DFT results

With r2SCAN meta-GGA, we obtain for orthorhombic Y₅NbRu₆ (Immm) an energy above hull (E_hull) of 24 meV per atom, a cohesive energy of 5.73 eV per atom, a total DOS at the Fermi energy of 0.51 per eV per atom, a Sommerfeld constant without mass enhancement of 14.5 mJ/(mol K²) and a density ρ of 8.40 g cm⁻³.